Computed values

1. Cu3VO4 (I-42m): r2SCAN meta-GGA mean Bader basin volume V_Bader of Cu 12.0 Å3, mean Bader basin volume V_Bader of V 7.7 Å3, mean Bader basin volume V_Bader of O 12.0 Å3
2. tetragonal La1 Pt2 Zn4 (#136): r2SCAN meta-GGA bulk modulus B0 113 GPa
3. triclinic FeP4O11 (iron(II) ultraphosphate) (#2): r2SCAN+U me* (DOS) 0.52 m_0, effective density of states in the conduction band at room temperature 9.5e+18 cm^-3, spacing of the two lowest conduction bands in the spin channel of the CBM 0.15 eV, energy of the opposite-spin conduction band minimum above the CBM 0.01 eV, density-of-states mass md* for holes 20 m_0, valence-band effective DOS at room temperature 2.2e+21 cm^-3
4. tetragonal Al5 Mn1 Sc1 (#123): r2SCAN meta-GGA mean Bader basin volume V_Bader of Sc 11.5 Å3, mean Bader basin volume V_Bader of Mn 25.0 Å3, mean Bader basin volume V_Bader of Al 16.4 Å3
5. film of Nb3B4 (001) on AgAlTe2 (101): r2SCAN+rVV10 (remark: this method failed a lab check: work of separation) work of interfacial separation 2.30 J/m²
6. orthorhombic K2 P2 Pd1 (#63), positive charge carriers (holes): HSE06 + SOC Seebeck coefficient (1e+18 cm⁻³ doping, 900 K) 769 μV/K, Seebeck coefficient (1e+19 cm⁻³ doping, 900 K) 571 μV/K, Seebeck coefficient (1e+20 cm⁻³ doping, 900 K) 372 μV/K, Seebeck coefficient (1e+21 cm⁻³ doping, 900 K) 174 μV/K
7. tetragonal Ge1 Pt2 Sb1 Sr1 (#129): r2SCAN+SOC theoretical Eg 0.00 eV
8. orthorhombic Na1 P5 (#62): r2SCAN meta-GGA (remark: has imaginary modes) max. phonon frequency 497 cm⁻¹